{"formula": "cubic Sc₁₂Ni₆Ag", "sg": "Im-3, no. 204", "xc": "DFT (r2SCAN)", "average Bader volume of Sc [Å^3]": 14.2, "average Bader volume of Ni [Å^3]": 24.3, "average Bader volume of Ag [Å^3]": 38.4}
{"formula": "orthorhombic C₃H₆AgClN₄", "sg": "Pnma, no. 62", "xc": "r²SCAN+rVV10", "average Bader volume of Ag [Å^3]": 23.6, "average Bader volume of C [Å^3]": 9.1, "average Bader volume of N [Å^3]": 10.9, "average Bader volume of H [Å^3]": 5.9, "average Bader volume of Cl [Å^3]": 30.8}
{"formula": "orthorhombic NbRuAs", "sg": "Pnma, no. 62", "xc": "DFT (r2SCAN)", "average Bader volume of Nb [Å^3]": 14.1, "average Bader volume of Ru [Å^3]": 16.0, "average Bader volume of As [Å^3]": 15.8}
{"formula": "triclinic C₂₄H₃₂Br₆N₄Pb", "sg": "P-1, no. 2", "xc": "r²SCAN+rVV10", "average Bader volume of N [Å^3]": 11.5, "average Bader volume of H [Å^3]": 5.0, "average Bader volume of Pb [Å^3]": 24.8, "average Bader volume of C [Å^3]": 10.3, "average Bader volume of Br [Å^3]": 39.9}